Simulation summary

GAM gives orthorhombic TiNbRu4Al2 (space group Pmm2) a cell volume V of 117.5 Å³ and a number of atoms in the cell of 8.
HSE06 gives trigonal Cs3F2Cl (space group P-3m1) a unit-cell volume (Z = 1) of 194.2 Å³.
PBEsol predicts that tetragonal Mg3NiPd2 (space group P4/mmm) has a conventional cell volume (6 atoms) of 89.35 Å³.
r²SCAN predicts that monoclinic In4Al2P5Sb (space group Cm) has a volume of the unit cell (24 atoms) of 605.4 Å³.
PET-OMat-S (machine-learned potential) predicts that tetragonal CdHgS2 (space group P-4m2) has a cell volume of 106.2 Å³ and a number of formula units Z of 1.
PBEsol gives cubic Mn4GeS8 (space group F-43m) a unit cell volume of 803.3 Å³, a number of atoms in the cell of 52 and a volume per atom of 15.45 Å³.
PBE predicts that monoclinic Ni4Hg3Sn3 (space group P2/m) has a volume of the unit cell (Z = 1) of 184.7 Å³.
PET-OMat-S (machine-learned potential) predicts that bcc Fe (space group Im-3m) has a unit cell volume (2 atoms) of 22.77 Å³ and a volume per atom of 11.39 Å³.
vdW-DF-cx predicts that cubic CaTiO3 (space group Pm-3m) has a unit cell volume (Z = 1) of 57.34 Å³.
LDA predicts that trigonal TaNbGe (space group P3m1) has a volume of the conventional unit cell of 52.29 Å³ and a number of atoms in the cell of 3.
PBE predicts that tetragonal RuCoVSi6 (space group I4mm) has a cell volume V (18 atoms) of 256.2 Å³.
r2SCAN+rVV10 predicts that trirutile MgSb2O6 has a unit cell volume of 200.3 Å³, a number of formula units Z of 2 and a volume per atom of 11.13 Å³.